Computed values

r2SCAN meta-GGA predicts that Ba2EuUO6 [P21/c] has a magnitude of the spin contribution to the europium magnetic moment in the presence of SOC of 6.18 μ_B, a magnitude of the spin contribution to the uranium magnetic moment in the presence of SOC of 0.52 μ_B and a net spin moment with SOC of 6.92 μB per formula unit.